Simulation summary

r2SCAN meta-GGA gives the Hf-Hf pair (Hf_Al–Hf_Al) in AlN a (2+/+) thermodynamic transition level above the valence band edge of 3.02 eV, a (+/0) thermodynamic transition level above the valence band edge of 3.85 eV, a (0/-) thermodynamic transition level above the valence band edge of 4.48 eV and a (-/2-) thermodynamic transition level above the valence band edge of 5.06 eV.
HSE06 hybrid DFT predicts that B vacancy in Pb6B10O21 (space group P-1) (remark: further charges may be stable) has a (+/0) thermodynamic transition level above the valence band edge of 1.38 eV, a (+/0) thermodynamic transition level below the conduction band edge of 2.98 eV, a (0/-) thermodynamic transition level above the valence band edge of 1.60 eV, a (0/-) thermodynamic transition level below the conduction band edge of 2.76 eV, a (-/3-) thermodynamic transition level above the valence band edge of 1.71 eV and a (-/3-) thermodynamic transition level below the conduction band edge of 2.65 eV.